CsKTe (P4/nmm, No. 129) by PBE → conventional cell volume 292.7 Å³, number of atoms in the cell 6
V$_2$Ru$_3$Si (Cmmm, No. 65) by r2SCAN → conventional cell volume (Z = 4) 312.7 Å³
wurtzite germanium carbide (P6$_3$mc, No. 186) by PBE → cell volume (4 atoms) 48.84 Å³, volume per atom 12.21 Å³
TiCu$_3$Zn (Cmcm, No. 63) by r2SCAN → unit cell volume (Z = 4) 255.0 Å³
HfZr$_2$CN$_2$ (C2, No. 5) by PET-OMAD-S (machine-learned potential) → conventional cell volume (Z = 2) 143.4 Å³, volume per atom 11.95 Å³
GeMoN$_2$F$_4$ (Amm2, No. 38) by PBE+D3(BJ) → unit-cell volume 239.8 Å³, number of formula units Z 2
YScSe2 (R3m) by r2SCAN → cell volume (hexagonal axes, Z = 3) 267.6 Å³
CdHgZnTe$_3$ (P3m1, No. 156) by PET-OMat-S (machine-learned potential) → volume of the conventional unit cell 205.4 Å³, number of formula units Z 1
Zn3SSeTe (Cm) by PET-MAD-S 1.6+D3(BJ) (machine-learned potential) → cell volume (Z = 2) 275.7 Å³
MoCo4Pt (F-43m) by EAM (force field) → volume of the conventional unit cell (Z = 4) 302.0 Å³, volume per atom 12.58 Å³
Zr$_3$TiNi$_8$ (Immm, No. 71) by PBEsol → unit cell volume 322.9 Å³, number of formula units Z 2, volume per atom 13.45 Å³
Ga$_2$TeS$_5$ (P1, No. 1) by r2SCAN (remark: doubtful: two programs disagree under PBEsol) → unit cell volume 211.7 Å³, number of atoms in the cell 8, volume per atom 26.47 Å³
BaPbTi$_2$O$_6$ (Pmm2, No. 25) by r2SCAN → volume of the unit cell 128.8 Å³, number of atoms in the cell 10, volume per atom 12.88 Å³
Y$_3$InAl (Cmcm, No. 63) by r2SCAN → cell volume V (20 atoms) 535.8 Å³, volume per atom 26.79 Å³
HgZnS$_2$ (Pna2$_1$, No. 33) by PBEsol → unit-cell volume (16 atoms) 352.1 Å³, volume per atom 22.01 Å³
Na2AgCuCl4 (Pmn21) by r2SCAN+rVV10 → unit cell volume 341.8 Å³, number of atoms in the cell 16, volume per atom 21.36 Å³
LiNbRhGa (F-43m) by r2SCAN → volume of the conventional unit cell (Z = 4) 226.9 Å³
HfN (P63/mmc) by r2SCAN → unit-cell volume 46.04 Å³, number of formula units Z 2, volume per atom 11.51 Å³
ScB$_2$ (scandium diboride) (Cmmm, No. 65) by PBEsol → unit cell volume 58.95 Å³, number of formula units Z 2, volume per atom 9.825 Å³
Zn3TlPAs2 (P-6m2) by optB88-vdW → cell volume 160.5 Å³, number of formula units Z 1, volume per atom 22.93 Å³
TaNiAl$_2$ (I-4m2, No. 119) by MACE-MPA-0 (machine-learned potential) → cell volume (Z = 2) 118.0 Å³
α-titanium nitride bromide by PET-OMat-S+D3(BJ) (machine-learned potential) → volume of the conventional unit cell 108.3 Å³, number of formula units Z 2
MgCoCl$_4$ (P2/m, No. 10) by r2SCAN+U → cell volume 136.4 Å³, number of atoms in the cell 6
Fr$_2$AgAsCl$_6$ (Fm-3m, No. 225) by r2SCAN → volume of the unit cell (Z = 4) 1159 Å³